First-principles data

| Crystal | Space group | Theory | Remark | Result |
|---|---|---|---|---|
| Re₄Si₇ | #8 | r2SCAN meta-GGA | - | volume 14 Å³/atom |
| Ru(0001) on top of corundum-type Al₂O₃(011̄2) | - | r²SCAN+rVV10 | this method failed a lab check: a work of adhesion's change between two substrates | work of separation 1.61 J/m²; work of adhesion (at most twice the metal's surface energy) 1.61 J/m²; contact angle 120 degrees |